Calculated properties

Calculations on K2GeBr3Cl2I (Cm) with PET-OMat-S (machine-learned potential) yield a frequency of the lowest Γ-point optical mode (negative values denote imaginary frequencies) of 15.74 cm⁻¹.